Calculated properties

With r2SCAN, we obtain for the (111) surface of B2 YMg in Pm-3m (ending in Mg over Y) a WF of 3.43 eV.
Calculations on the Au₂Sr₄N (100) surface in No. 139 (12.6 Å film) with HSE06 yield a WF of 2.49 eV.
With r2SCAN, we obtain for the CoHfSi (101) surface in No. 62 a WF of 3.62 eV.
With r2SCAN+rVV10, we obtain for an ultrathin sheet of WNbS₄ in No. 8 (1 layer) a WF of 6.08 eV.
With OFR2, we obtain for the Ru₃Nb₂Ti (101) surface in No. 123 (11.6 Å film) a WF of 4.12 eV.
Calculations on the Sn₂RhLa (131) surface in No. 63 (top layer Rh, then Sn) with r2SCAN yield a WF of 3.92 eV.
Calculations on the Ag₂TbSi₂ (112) surface in No. 139 (top layer Si, then TbAg₂) with r2SCAN yield a WF of 4.36 eV.
With r2SCAN, we obtain for the (11-20) surface of CoNi2Be3 in P-3m1 (no spin) a WF of 5.03 eV.
With PBEsol, we obtain for the Pt₃Co (110) surface in No. 123 (7.7 Å film) a WF of 5.46 eV.
Calculations on the Sn₄AuPt (101) surface in No. 123 (11.4 Å film) with N12 yield a WF of 3.76 eV.
Calculations on the MoWNb₂C₄ (112̄0) surface in No. 156 (5.9 Å film) with HSE06 yield a WF of 3.99 eV.
With r2SCAN, we obtain for the (101) surface of NbAu3 in Pmmn a WF of 5.14 eV.
With r2SCAN, we obtain for the Y₄La₃S₈ (110) surface in No. 12 (top layer a half layer of La₂Y, then 4 S) a WF of 2.57 eV.
With r2SCAN+SOC, we obtain for the Sc₅YS₆ (010) surface in No. 12 (16.5 Å film) a WF of 2.95 eV.
Calculations on the ZnSrSb₂ (410) surface in No. 62 (top layer ZnSb, then Sr) with r2SCAN+rVV10 yield a WF of 3.83 eV.
With PBEsol, we obtain for the (110) surface of MnN in I4/m (15.8 Å film) a WF of 5.38 eV.
With HSEsol, we obtain for a (110) thin film of AlMoTi₂ (about 14 Å thick) a WF of 4.69 eV.
With r2SCAN+rVV10, we obtain for the AlZnPt₂ (100) surface in No. 4 a WF of 4.91 eV.
With r2SCAN, we obtain for the Al₃Cu₂Sr (112̄0) surface in No. 191 a WF of 3.85 eV.
With r2SCAN, we obtain for the Cu₂ErSi₂ (103) surface in No. 139 (top layer Cu, then Si) a WF of 4.27 eV.
Calculations on the (100) surface of WRh3 in I4/mmm (5.7 Å film) with SOGGA yield a WF of 4.84 eV.
With HISS, we obtain for the (101) surface of Nb5AlSn2 in I4/mcm (11.6 Å film) a WF of 4.11 eV.
With LDA, we obtain for the AlCuAg (100) surface in No. 107 (6.3 Å film) a WF of 4.28 eV.
With r2SCAN, we obtain for the (110) surface of FeAl6 in Cmcm (ending in Al over 2 Al) a WF of 4.49 eV.
Calculations on the MoTi₂C₂ (201̄) surface in No. 12 (top layer Mo, then Ti₂C₂) with r2SCAN yield a WF of 3.96 eV.
Calculations on the CuTi₂ (101) surface in No. 139 (top layer a half layer of Cu, then Ti) with r2SCAN yield a WF of 3.88 eV.
Calculations on the (11-20) surface of Ca4Mg3 in R-3 with r2SCAN yield a WF of 2.85 eV.
With r2SCAN, we obtain for the cubic Laves phase Cu₂Mg (100) surface (top layer 2 Cu, then Mg) a WF of 4.23 eV.
With r2SCAN, we obtain for the SnRhTh (101̄0) surface in No. 189 (top layer Sn, then Rh) a WF of 4.49 eV.
With MGGAC, we obtain for a (0001) thin film of ZrSc₃ (about 8 Å thick, with Y for the outermost Sc) a WF of 4.02 eV.
Calculations on a (010) thin film of CuAg₅ (about 8 Å thick ({11-20} on the underlying hexagonal axes), with Zn for the outermost Ag) with r2SCAN yield a WF of 4.18 eV.
Calculations on the (100) surface of MgMo6Se8 in P-1 with r2SCAN yield a WF of 5.11 eV.